Crystal & Symmetry & Case & Method & Remark & Result \\
\hline
monoclinic Ca$_3$Mn$_2$Si$_4$O$_{14}$ & C2/c & - & r²SCAN+U & - & shear modulus G 38.6 GPa; Young modulus 102 GPa; transverse contraction ratio 0.33; mass per unit volume 3.46 g/cm³; bulk modulus under hydrostatic loading 97.2 GPa; Ranganathan–Ostoja-Starzewski anisotropy index 1.7 \\
SbAsN6 & R3 & +1% uniaxial strain along [11-20] & r²SCAN & - & average volume per atom 12 Å³/atom \\
tetragonal CaEu$_2$UN$_4$ (calcium europium uranium nitride) & I4/mmm & - & HSE06 & - & theoretical E$_g$ (one spin channel) 2.19 eV \\
orthorhombic Sc$_5$Zr$_5$As$_6$ (scandium zirconium arsenide) & Amm2 & - & r²SCAN & - & enthalpy of formation -1.2 eV atom⁻¹ \\
cubic Y$_3$Rh$_8$Sb$_4$ (yttrium rhodium antimonide) & Fm$\bar{3}$m & - & r²SCAN & - & NN Rh–Sb separation 2.64 angstrom; NN Y–Sb separation 2.93 angstrom \\
La12Ni6Al & Im-3 & - & r²SCAN & - & unscreened Drude plasma frequency ħω_p 2.14 eV; lowest bulk plasmon energy 10.83 eV; plasmonic quality factor −ε$_1$/ε$_2$ at 633 nm 0.38; solar absorptance at zero transmittance 37 %; daylight transmittance of a 10 nm film 26 %; mean imaginary dielectric constant ε₂ due to interband transitions at wavelengths of 800 to 2500 nm 51 \\
monoclinic ZrTaNi$_4$Te$_6$ (zirconium tantalum nickel telluride) & Pm & - & OFR2 & - & N(E) within ~0.4 eV of E$_F$ 0.729 states/eV per atom \\
trigonal Cs$_2$HoLuS$_4$ (cesium holmium lutetium sulfide) & P$\bar{3}$m1 & - & r²SCAN+rVV10 shifted to the HSE06 gap & - & ordinary refractive index at 589 nm 2.30; n$_c$(589 nm) 2.25 \\
orthorhombic La$_4$GeSbN & Cmcm & - & r²SCAN+rVV10 & - & orbital-resolved DOS at E$_F$ for N 2p (eV⁻¹ per N atom) 0.072 \\
I4/mmm Hf$_3$Te$_2$(001) on a Fm$\bar{3}$m LiCl(100) substrate & - & - & r²SCAN+rVV10 & - & shortest nearest-neighbour distance across the interface 3.24 angstrom; dipole-induced potential shift at the interface -0.0894 eV \\
tetragonal YRhBC & P4/nmm & - & r²SCAN & - & theoretical band gap 0.0 eV \\
monoclinic ScSi$_2$ (scandium silicide) & P2$_1$/m & using the TiSi$_2$ cell parameters & PET-OMat-S (machine-learned potential) & - & min. optical phonon freq. at Γ (imag. as negative) 197.3 1/cm \\
tetragonal Tb-Pd-Pb compound Tb$_2$Pd$_2$Pb & P4/mbm & - & r²SCAN & - & bulk modulus 91 GPa \\
orthorhombic Zr-Cu-Ga compound ZrCu$_7$Ga$_5$ & Imm2 & - & r²SCAN & - & wavelength at the reflectance minimum 500 nm; reflectance at the dip 51 % \\
hexagonal Ni-Nb-Al compound Ni$_2$NbAl & P6$_3$/mmc & - & r²SCAN & - & average volume per atom 13 Å³/atom \\
monoclinic FeBi$_2$F$_8$ (iron bismuth fluoride) & C2/m & - & HSE06 & - & theoretical band gap 3.1 eV \\
rhombohedral Sc$_5$N$_4$ (scandium nitride) & R$\bar{3}$m & - & r²SCAN & - & optical reflectivity R at 450 nm 17 %; optical reflectivity R at 550 nm 13 %; optical reflectivity R at 633 nm 31 %; optical reflectivity R at 650 nm 38 % \\
F$\bar{4}$3m CdSe(100)/F$\bar{4}$3m InP(100) heterojunction, fit 2 & - & - & r²SCAN+rVV10 with dielectric-dependent hybrid r²SCAN band edges & this method missed its lab check & conduction band discontinuity ΔE$_c$ (positive if higher in the film) -0.08 eV \\
monoclinic CsMn(SeO$_4$)$_2$ & C2/m & - & r²SCAN & - & V$_{zz}$(Cs) -5.44 ×10²¹ V/m²; electric field gradient asymmetry η at the cesium nucleus 0.26; modulus of the cesium nuclear quadrupole coupling e²Qq/h 0.451 MHz; maximum cesium nuclear quadrupole resonance (NQR) frequency 0.096 MHz; V$_{zz}$(Mn) -5.66 ×10²¹ V/m²; electric field gradient asymmetry η at the manganese nucleus 0.29 \\
CrCuAl2 & P4/mmm & neutral Al-on-Cr antisite, 32-atom cell, from the pure elements & PBEsol & - & E$_{form}$ 1.0 eV \\
tetragonal CuMnS$_2$ (copper manganese sulfide) & I$\bar{4}$2d & - & r²SCAN & - & maximum ρλ over the transport axes 20.1 ×10⁻¹⁶ Ω m²; degree of spin polarization of the current 100 % \\
trigonal Sn$_2$ZrSeTe$_5$ & P3m1 & - & rev-vdW-DF2 & - & average volume per atom 30 Å³/atom \\
C8H4N2S2 & P21/c & at 2 GPa & rVV10 & - & hole effective mass (harmonic mean over directions) 2.100 m₀ \\
monoclinic Zr$_2$Be$_4$H$_3$ (zirconium beryllium hydride) & Pm & - & r²SCAN & - & mass per unit volume 4.45 g/cm³; cohesive energy 4.06 eV atom⁻¹; DOS at E$_F$ 0.177 per eV per atom \\
cubic Hf$_3$ZrN (hafnium zirconium nitride) & Pm$\bar{3}$m & - & r²SCAN & - & V$_{zz}$(Hf) -28.9 ×10²¹ V/m²; electric field gradient asymmetry η at the hafnium nucleus 0.00; modulus of the hafnium nuclear quadrupole coupling e²Qq/h 2356 MHz; maximum hafnium nuclear quadrupole resonance (NQR) frequency 505 MHz; V$_{zz}$(Zr) 0.00 ×10²¹ V/m²; V$_{zz}$(N) 0.00 ×10²¹ V/m² \\
NiPtSnO6 & P42nm & - & HSE06 & - & largest sphere-integrated Ni moment magnitude 1.73 Bohr magnetons; largest sphere-integrated Pt moment magnitude 0.55 Bohr magnetons; largest sphere-integrated O moment magnitude 0.21 Bohr magnetons \\
monoclinic Sr$_2$PtGeN & P2$_1$/m & - & r²SCAN & - & elastic modulus c$_{11}$ 94.8 GPa; elastic modulus c$_{12}$ 67.3 GPa; elastic modulus c$_{13}$ 38.4 GPa; elastic modulus c$_{22}$ 77.2 GPa; elastic modulus c$_{23}$ 27.9 GPa; elastic modulus c$_{33}$ 84.1 GPa \\
monoclinic RbNa$_2$ZrF$_8$ (rubidium sodium zirconium fluoride) & P2/m & - & r²SCAN shifted to the HSE06 gap & - & long-wavelength refractive index 1.41; optical dielectric constant 2.00; n at 589 nm 1.43; birefringence in the long-wavelength limit 0.115; birefringence at a wavelength of 589 nm 0.134; constringence 45 \\
LaPtGa2 & Cmcm & - & PBEsol & - & θ$_D$ from the mean sound velocity 229.2 K \\
monoclinic GeIrTe & P2$_1$/c & absolute temperature 600 K & r²SCAN & - & frequency at which the normalised accumulated lattice thermal conductivity reaches 50% 63 1/cm; frequency at which the normalised accumulated lattice thermal conductivity reaches 90% 128 1/cm \\
V3Nb3Ge2Si & P-62m & spins ferromagnetic & OFR2 & - & net magnetic moment μ 0.4 μB per atom \\
beta-ZnP$_2$ & - & free carriers (electrons) & r²SCAN with spin–orbit coupling & The undoped crystal's own electrons and holes change the coefficient by 10 μV/K or more up to 10¹⁸ per cm³ at 900 K, and the second set's often at heavier doping and lower temperature too. Those values hang on the gap, and on giving electrons and holes the same relaxation time. r2SCAN usually makes a gap too narrow. HSE06 gives these bands a gap of 1.45 eV & maximum power factor divided by relaxation time at 300 K 17 ×10¹⁰ W/(m K² s); maximum power factor divided by relaxation time at 600 K 37 ×10¹⁰ W/(m K² s); maximum power factor divided by relaxation time at 900 K 52 ×10¹⁰ W/(m K² s) \\